DFT results

## monoclinic Fe2CoF6 (space group C2/m)
r²SCAN+U results
density: 4.45 g/cm³
energy above competing phases: 52 meV/atom

## full-Heusler SnNbRu2
GGA-PBEsol results
density: 10.90 g/cm³
states at Fermi level: 1.31 per eV per atom

## rhombohedral Zr2U2C3N (space group R-3m)
r²SCAN results
density: 10.47 g/cm³
energy above competing phases: 23 meV/atom
cohesive energy: 7.18 eV/atom
states at Fermi level: 0.80 per eV per atom

## trigonal Hg4Ca3Po (space group P-3m1)
r²SCAN results
density: 8.22 g/cm³
energy above competing phases: 49 meV/atom
cohesive energy: 2.04 eV/atom
states at Fermi level: 0.30 per eV per atom

## tetragonal ZrGeTe (space group I4/mmm)
r²SCAN results
density: 7.37 g/cm³
cohesive energy: 4.78 eV/atom
states at Fermi level: 0.29 per eV per atom
experimental value: ZrGeTe (tetragonal, P4/nmm): density = 7.51 g/cm³ (directly measured, not X-ray)

## tetragonal Ta4GeTe2 (space group I4/mmm)
GGA-PBE results
density: 11.70 g/cm³
energy above competing phases: 174 meV/atom
cohesive energy: 6.02 eV/atom
states at Fermi level: 0.72 per eV per atom

## orthorhombic Na3PO4 (space group Pnma)
r²SCAN results
density: 2.69 g/cm³
energy above competing phases: 20 meV/atom
cohesive energy: 4.60 eV/atom
experimental value: Na3PO4 (P-421c): cohesive energy = 3550.7 kJ/mol (298 K)

## trigonal Nb2NH (space group P3m1)
r²SCAN results
density: 7.71 g/cm³
energy above competing phases: 130 meV/atom
cohesive energy: 5.70 eV/atom
states at Fermi level: 0.48 per eV per atom

## orthorhombic InCa3As3 (space group Pnma)
r²SCAN results
density: 4.21 g/cm³
energy above competing phases: -16 meV/atom
cohesive energy: 3.66 eV/atom

## ilmenite-type NbLiO3 (space group R-3)
r²SCAN results
density: 4.41 g/cm³
energy above competing phases: 31 meV/atom
cohesive energy: 6.07 eV/atom
experimental value: NbLiO3 (R3c): density = 4700 kg/m³ (single crystal, trigonal 3m)

## trigonal ThCdBr6 (space group P-31c)
r²SCAN+rVV10 results
density: 5.06 g/cm³
energy above competing phases: 50 meV/atom
cohesive energy: 3.65 eV/atom

## orthorhombic Rh8Eu3B6 (space group Fmmm)
r²SCAN results
density: 9.58 g/cm³
energy above competing phases: -3 meV/atom
cohesive energy: 5.83 eV/atom
states at Fermi level: 0.53 per eV per atom

## cubic ZnBa (space group Pm-3m)
GGA-PBEsol results
density: 5.323 g/cm³
mean distance to the nearest neighbour: 3.450 Å
lattice constant a: 3.984 Å
mean distance from the Zn site to its 8 nearest neighbours: 3.450 Å
experimental value: a = 4.09 Å (CsCl type)

## cubic ZnAgCaSr (space group F-43m)
r²SCAN results
density: 4.60 g/cm³
cohesive energy: 2.25 eV/atom
states at Fermi level: 0.80 per eV per atom

## orthorhombic Ti2ZrVN2 (space group Amm2)
r²SCAN results
density: 5.778 g/cm³
mean distance to the nearest neighbour: 2.063 Å
lattice constant a: 3.063 Å
lattice constant b: 6.989 Å
lattice constant c: 7.140 Å
mean distance from the V site to its 3 nearest neighbours: 2.006 Å

## monoclinic AuSbTe4 (space group P2/m)
r²SCAN+rVV10 results
density: 7.43 g/cm³
energy above competing phases: 40 meV/atom
cohesive energy: 2.82 eV/atom
states at Fermi level: 0.28 per eV per atom